Calculated properties

Q: What does r2SCAN give for Ni2NbBO6 [Pnma]?
A: The magnetization M is 0.0 Bohr magnetons per atom.

Q: What does optB86b-vdW give for Hg4Se3S [Pm]?
A: The magnetization M is 0.0 Bohr magnetons per atom.

Q: What does PBEsol give for Pb2ReO5 [C2/m]?
A: The magnetization M is 0.0 Bohr magnetons per atom.

Task: estimate the r2SCAN result for MgHg [Pm-3m].
Answer: magnetization M 0.0 Bohr magnetons per atom

Q: What does r2SCAN give for TlPtRb [No. 129]?
A: The magnetization M is 0.0 Bohr magnetons per atom.

Task: estimate the r²SCAN+rVV10 result for UB2O6 [No. 12].
Answer: magnetization M 0.0 Bohr magnetons per atom

Task: estimate the r2SCAN result for Ga2Mo2C [No. 164].
Answer: magnetization M 0.0 Bohr magnetons per atom

Q: What does r²SCAN+rVV10 give for AuKCs2F6 [No. 83]?
A: The magnetization M is 0.0 Bohr magnetons per atom.

Task: estimate the r2SCAN result for SrAl2O4 [P63].
Answer: magnetization M 0.0 Bohr magnetons per atom

Q: What does PBE give for CoMnSi2 [No. 31]?
A: The magnetization M is 0.0 Bohr magnetons per atom.

Q: What does r2SCAN give for Zr2Li6O7 [No. 15]?
A: The magnetization M is 0.0 Bohr magnetons per atom.

Q: What does r2SCAN give for TaReC2 [P-6m2]?
A: The magnetization M is 0.0 Bohr magnetons per atom.

Task: estimate the r²SCAN+rVV10 result for AgAcSe2 [R-3m].
Answer: magnetization M 0.0 Bohr magnetons per atom

Task: estimate the PBE result for Rb2PdH4 [P42/mnm].
Answer: magnetization M 0.0 Bohr magnetons per atom

Task: estimate the r2SCAN result for AgNi2MgSc3 [No. 129].
Answer: magnetization M 0.0 Bohr magnetons per atom

Task: estimate the r2SCAN result for Au2PdSm [No. 139] (remark: 4f moments left out).
Answer: magnetization M 0.0 Bohr magnetons per atom

Q: What does r²SCAN+rVV10 give for ScAuO2 [No. 194]?
A: The magnetization M is 0.0 Bohr magnetons per atom.

Q: What does r²SCAN+rVV10 give for Sn4AuRb3 [No. 59]?
A: The magnetization M is 0.0 Bohr magnetons per atom.

Q: What does r²SCAN+rVV10 give for V2CsNSe2 [No. 123]?
A: The magnetization M is 0.0 Bohr magnetons per atom.

Q: What does r2SCAN give for Pb5GaMn6Sc [No. 25]?
A: The magnetization M is 0.0 Bohr magnetons per atom.

Q: What does r2SCAN give for Li11Sm2Rh3 [P4/mmm] (remark: 4f moments left out)?
A: The magnetization M is 0.0 Bohr magnetons per atom.

Task: estimate the LAK result for AlAgCoTi [No. 99].
Answer: magnetization M 0.4 Bohr magnetons per atom

Task: estimate the r²SCAN+rVV10 result for NaSnSbTe3 [P3m1].
Answer: magnetization M 0.0 Bohr magnetons per atom

Task: estimate the PBE result for ThCo2B2 [I4/mmm].
Answer: magnetization M 0.0 Bohr magnetons per atom

Q: What does r2SCAN give for Ta2N (ditantalum nitride) [No. 164]?
A: The magnetization M is 0.0 Bohr magnetons per atom.

Task: estimate the r2SCAN result for Be2Ir2La [No. 139].
Answer: magnetization M 0.0 Bohr magnetons per atom

Task: estimate the PBE result for CuCs3Se2 [No. 167].
Answer: magnetization M 0.0 Bohr magnetons per atom

Q: What does PBE give for Al7Ho2 [No. 12] (remark: 4f moments left out)?
A: The magnetization M is 0.0 Bohr magnetons per atom.

Task: estimate the r²SCAN+U result for CdI2-type nickel dioxide.
Answer: magnetization M 0.0 Bohr magnetons per atom

Q: What does r2SCAN give for ordered Ba0.5Sr0.5Ga2 [No. 191]?
A: The magnetization M is 0.0 Bohr magnetons per atom.

Task: estimate the r²SCAN+rVV10 result for NdMnB2O8 [P-1] (remark: 4f moments left out).
Answer: magnetization M 0.0 Bohr magnetons per atom

Q: What does PBE give for Re3Te2S2Cl [No. 2]?
A: The magnetization M is 0.0 Bohr magnetons per atom.